With DFT-r2SCAN, we obtain for ZrCoSi (Pnma) a magnetisation of 0.21 T and a spin polarisation at Fermi level of 15 %. Calculations on CaCu(CO3)2 (P-1) with DFT-r2SCAN yield a magnetisation of 0.11 T. With DFT-r2SCAN, we obtain for Ni2Rh (Immm) a magnetisation of 0.85 T and a spin polarisation at Fermi level of -55 %. In experiments on Rb2CrCl4 (phase not stated), the saturation magnetisation is 0.227 T. Calculations on Rb2CrCl4 (Cmce) with r2SCAN+U+rVV10 yield a magnetisation of 0.23 T.